Calculated properties

We ran r2SCAN on ZnGeAsP (R3m) (at a temperature of 300 K) and found that its median MFP of heat-carrying phonons is 160 nm, its median group velocity v_g of the heat carriers is 2.5 km s⁻¹ and its median lifetime of the phonons responsible for heat conduction is 64 ps.
We ran r²SCAN+rVV10 on Zn2CdMgSe4 (I-42m) (at a temperature of 300 K) and found that its median MFP of heat-carrying phonons is 110 nm, its median group velocity v_g of the heat carriers is 2.0 km s⁻¹ and its median lifetime of the phonons responsible for heat conduction is 52 ps.
We ran r²SCAN+rVV10 on Bi2CaSr2 (P-3m1) (at a temperature of 600 K) and found that its median MFP of heat-carrying phonons is 8.8 nm, its median group velocity v_g of the heat carriers is 1.7 km s⁻¹ and its median lifetime of the phonons responsible for heat conduction is 4.8 ps.
We ran r2SCAN on AgMgAsO4 (I-4) (at 300 K) and found that its median MFP of heat-carrying phonons is 15 nm, its median group velocity v_g of the heat carriers is 1.8 km s⁻¹ and its median lifetime of the phonons responsible for heat conduction is 9.9 ps.
We ran r2SCAN on GaNiS2 (I2_12_12_1) (at a temperature of 600 K) and found that its median MFP of heat-carrying phonons is 13 nm, its median group velocity v_g of the heat carriers is 2.6 km s⁻¹ and its median lifetime of the phonons responsible for heat conduction is 4.6 ps.
When CuSm2CsSe4 (Cmcm) (at a temperature of 300 K) is calculated with r²SCAN+rVV10, the median MFP of heat-carrying phonons is 35 nm, the median group velocity v_g of the heat carriers is 1.8 km s⁻¹ and the median lifetime of the phonons responsible for heat conduction is 17 ps.
When In2Ba3P4 (C2/c) (at a temperature of 300 K) is calculated with r²SCAN+rVV10, the median MFP of heat-carrying phonons is 42 nm, the median group velocity v_g of the heat carriers is 2.1 km s⁻¹ and the median lifetime of the phonons responsible for heat conduction is 19 ps.
We ran r2SCAN on TiCaO3 (P2_1/c) (at a temperature of 600 K) and found that its median MFP of heat-carrying phonons is 9.0 nm, its median group velocity v_g of the heat carriers is 3.3 km s⁻¹ and its median lifetime of the phonons responsible for heat conduction is 2.5 ps.
We ran r²SCAN+U on MnTa2O6 (P42/mnm) (at 300 K) and found that its median MFP of heat-carrying phonons is 21 nm, its median group velocity v_g of the heat carriers is 2.8 km s⁻¹ and its median lifetime of the phonons responsible for heat conduction is 6.5 ps.
We ran r²SCAN+rVV10 on SnTeSe4 (C2/m) (at 600 K) and found that its median MFP of heat-carrying phonons is 19 nm, its median group velocity v_g of the heat carriers is 1.9 km s⁻¹ and its median lifetime of the phonons responsible for heat conduction is 9.0 ps.
We ran r2SCAN on ZnGdPO (R-3m) (at a temperature of 300 K) and found that its median MFP of heat-carrying phonons is 69 nm, its median group velocity v_g of the heat carriers is 2.6 km s⁻¹ and its median lifetime of the phonons responsible for heat conduction is 28 ps.
We ran r2SCAN on Mg6SiO8 (Fm-3m) (at a temperature of 600 K) and found that its median MFP of heat-carrying phonons is 15 nm, its median group velocity v_g of the heat carriers is 5.6 km s⁻¹ and its median lifetime of the phonons responsible for heat conduction is 2.4 ps.
We ran r2SCAN on La2O6S (C2/c) (at a temperature of 300 K) and found that its median MFP of heat-carrying phonons is 14 nm, its median group velocity v_g of the heat carriers is 2.5 km s⁻¹ and its median lifetime of the phonons responsible for heat conduction is 5.9 ps.
We ran r2SCAN on Y2HfS5 (Pnma) (at 300 K) and found that its median MFP of heat-carrying phonons is 38 nm, its median group velocity v_g of the heat carriers is 2.8 km s⁻¹ and its median lifetime of the phonons responsible for heat conduction is 13 ps.
When Ca2BaO3 (P-3m1) (at a temperature of 300 K) is calculated with r2SCAN, the median MFP of heat-carrying phonons is 9.5 nm, the median group velocity v_g of the heat carriers is 2.9 km s⁻¹ and the median lifetime of the phonons responsible for heat conduction is 4.8 ps.
When SrLiN (P4_2/mmc) (at a temperature of 300 K) is calculated with r2SCAN, the median MFP of heat-carrying phonons is 35 nm, the median group velocity v_g of the heat carriers is 2.8 km s⁻¹ and the median lifetime of the phonons responsible for heat conduction is 14 ps.
When CaGeO3 (C2/c) (at a temperature of 300 K) is calculated with r2SCAN, the median MFP of heat-carrying phonons is 19 nm, the median group velocity v_g of the heat carriers is 3.0 km s⁻¹ and the median lifetime of the phonons responsible for heat conduction is 6.3 ps.
When Ruddlesden–Popper In2La2BaO7 (at a temperature of 300 K) is calculated with r2SCAN, the median MFP of heat-carrying phonons is 27 nm, the median group velocity v_g of the heat carriers is 2.4 km s⁻¹ and the median lifetime of the phonons responsible for heat conduction is 11 ps.
We ran r2SCAN on λ-NdBO3 (at a temperature of 600 K) and found that its median MFP of heat-carrying phonons is 6.4 nm, its median group velocity v_g of the heat carriers is 3.0 km s⁻¹ and its median lifetime of the phonons responsible for heat conduction is 2.1 ps.
When Au3ScO6 (P-1) (at 300 K) is calculated with r2SCAN, the median MFP of heat-carrying phonons is 39 nm, the median group velocity v_g of the heat carriers is 2.7 km s⁻¹ and the median lifetime of the phonons responsible for heat conduction is 14 ps.